DFT results

HfTeS (space group P3m1, no. 156) by r2SCAN+rVV10 -> volume-normalized absorption cross-section of a small spherical particle in water, averaged over λ = 400–700 nm 19.0 μm² per μm³
TaInNiSe3 (space group P21/m, no. 11) by DFT-r2SCAN -> density of states at the Fermi level with spin-orbit coupling 0.11 per eV per atom